Simulation summary

Ca2LuSbO6 (C2/m) by r2SCAN -> electron effective mass 0.44 m_e
Sn2Hg3Cs2S8 (P-1, triclinic) by r2SCAN+rVV10 -> electron effective mass 0.34 m_e
MnPaBr6 (R-3) by r2SCAN+U+rVV10 -> electron effective mass 5.90 m_e
Al3In2P2Sb3 (R3m, rhombohedral) by HSEsol (remark: doubtful: the gap is so narrow that the bands may be inverted) -> electron effective mass 0.10 m_e
Nb2SrBa3O9 (P-3m1, trigonal), +2.4% uniaxial deformation along [11-20] by r2SCAN+rVV10 (remark: doubtful: the result may have an error that comes from the set-up or the analysis) -> electron effective mass 0.85 m_e
NbTa3Rb4O12 (Im-3m, cubic) by vdW-DF2 -> electron effective mass 0.45 m_e
ScLa2Na3Se6 (C2/m, monoclinic) by r2SCAN+rVV10 -> electron effective mass 0.71 m_e
HgNaAsO4 (Cmcm, orthorhombic) by r2SCAN -> electron effective mass 0.34 m_e